SevenNet-0 (machine-learned potential) gives Ba2 Cu1 S3 (space group P6̄, hexagonal) a unit-cell volume (6 atoms) of 213.4 Å³ and a volume per atom of 35.56 Å³. PBE+D3(BJ) predicts that Pb3 S4 Zn1 (space group R3̄m, rhombohedral) has a unit-cell volume (hexagonal axes, 24 atoms) of 559.9 Å³. PET-OMat-S (machine-learned potential) predicts that D022 VAl₃ has a unit-cell volume of 117.7 Å³ and a number of formula units Z of 2. DFT (PBEsol) gives Se3 Sn2 Sr1 (space group Immm, orthorhombic) a unit-cell volume (Z = 2) of 333.3 Å³ and a volume per atom of 27.78 Å³. BEEF-vdW gives Au1 Cu1 Sc1 (space group Cmcm, orthorhombic) a unit-cell volume (12 atoms) of 216.1 Å³. DFT (PBEsol) gives S1 Se1 Zn2 (space group P3m1, trigonal) a unit-cell volume of 83.23 Å³ and a number of atoms in the cell of 4. HSE06 hybrid DFT predicts that K2(SH)(SeH) (space group Pm) has a unit-cell volume of 151.3 Å³ and a number of atoms in the cell of 6. MACE-MPA-0 (machine-learned potential) predicts that Cu4PbP10 (space group R3m) has a unit-cell volume (hexagonal axes) of 840.7 Å³ and a number of formula units Z of 3.